DFT results

Task: estimate the G0W0 with spin-orbit coupling result for Ag2MgSnS4 (space group Pc).
Answer: calculated bandgap 2.27 eV